crystal  space group  method  result
FeIr$_{3}$  #221  DFT-r2SCAN  mean linear thermal expansion (100 K) 5.9 ppm/K; mean linear thermal expansion (200 K) 7.8 ppm/K; mean linear thermal expansion (300 K) 8.3 ppm/K; mean linear thermal expansion (400 K) 8.5 ppm/K; mean linear thermal expansion (500 K) 8.6 ppm/K; mean linear thermal expansion (700 K) 8.7 ppm/K
In3GaSb4  P-43m  r2SCAN+rVV10  mean linear thermal expansion (100 K) 3.3 ppm/K; mean linear thermal expansion (200 K) 5.3 ppm/K; mean linear thermal expansion (300 K) 5.8 ppm/K; mean linear thermal expansion (400 K) 6.0 ppm/K; mean linear thermal expansion (500 K) 6.1 ppm/K; mean linear thermal expansion (700 K) 6.1 ppm/K
VTe$_{2}$  #12  r2SCAN+rVV10  mean linear thermal expansion (100 K) 12.0 ppm/K; mean linear thermal expansion (200 K) 14.8 ppm/K; mean linear thermal expansion (300 K) 15.5 ppm/K
Ga$_{7}$AlSb$_{8}$  #216  r2SCAN+rVV10  mean linear thermal expansion (100 K) 3.2 ppm/K; mean linear thermal expansion (200 K) 5.6 ppm/K; mean linear thermal expansion (300 K) 6.3 ppm/K; mean linear thermal expansion (400 K) 6.5 ppm/K; mean linear thermal expansion (500 K) 6.7 ppm/K; mean linear thermal expansion (700 K) 6.8 ppm/K
scheelite-type HfGeO$_{4}$  -  DFT-r2SCAN  mean linear thermal expansion (1000 K) 6.5 ppm/K; mean linear thermal expansion (1300 K) 6.6 ppm/K
Co$_{2}$MnGe  #225  DFT-r2SCAN  mean linear thermal expansion (1000 K) 11.0 ppm/K; mean linear thermal expansion (1300 K) 11.2 ppm/K
L12 MnNi$_{3}$  #221  DFT-r2SCAN  mean linear thermal expansion (100 K) 6.0 ppm/K; mean linear thermal expansion (200 K) 10.1 ppm/K; mean linear thermal expansion (300 K) 11.3 ppm/K; mean linear thermal expansion (400 K) 11.8 ppm/K; mean linear thermal expansion (500 K) 12.0 ppm/K; mean linear thermal expansion (700 K) 12.3 ppm/K
Bi4In2S9  P-3c1  r2SCAN+rVV10  mean linear thermal expansion (100 K) 6.5 ppm/K; mean linear thermal expansion (200 K) 9.2 ppm/K; mean linear thermal expansion (300 K) 10.0 ppm/K; mean linear thermal expansion (400 K) 10.3 ppm/K; mean linear thermal expansion (500 K) 10.5 ppm/K; mean linear thermal expansion (700 K) 10.6 ppm/K